Calculated properties

Cs₃Sn₂Cl₇ (Fmm2)
functional: r²SCAN+rVV10
net moment: 0.00 μB/formula unit

Ba₂NiTeO₆ (R3̄m)
functional: r²SCAN+U
magnetic moment per formula unit: 0.00 μB

As₂Te₂S (P2₁/c)
functional: r²SCAN+rVV10
total magnetic moment: 0.00 μB/formula unit

NaTlHgF₆ (I4mm)
functional: r2SCAN
magnetic moment: 0.00 μB per formula unit

Nd₁₀In₃Te₃ (P6̄2m)
functional: r2SCAN
remark: 4f moments left out; the magnetic order is undecided
total magnetic moment: 0.00 μB/formula unit

PtPdCo₄ (R3̄m)
functional: RPBE
remark: another spin order may be lower
magnetic moment: 8.20 μB/formula unit

Cu3Au-type MnNi₃
functional: PBEsol
total magnetic moment per formula unit: 4.54 μB

CoNi₅ (P2/m)
functional: SOGGA11
remark: another spin order may be lower
magnetic moment: 4.88 μB per formula unit

Na₈Te₃F₂ (I4̄m2)
functional: r2SCAN
magnetic moment: 0.00 μB per formula unit

KVBrCl₆ (C2)
functional: r²SCAN+rVV10
net moment per formula unit: 1.00 μB

Mg₃Si₄O₁₀Cl₂ (C2/m)
functional: r²SCAN+U+rVV10
magnetic moment per formula unit: 0.00 μB

K₂TaSbO₆ (P23)
functional: r2SCAN
net magnetic moment: 0.00 μB/formula unit

Tm₆Ni₂Sn (Immm)
functional: r2SCAN
remark: 4f moments left out
total magnetic moment: 0.00 μB per formula unit

ScW₃B₄ (Amm2)
functional: r2SCAN
net moment: 0.00 μB/formula unit

Pu₃Ru₂Tl (P4/mmm)
functional: PBE
total magnetization per formula unit: 8.73 μB

rock-salt MnO (Fm-3m)
functional: optB88-vdW
remark: not the ground state
net moment per formula unit: 4.72 μB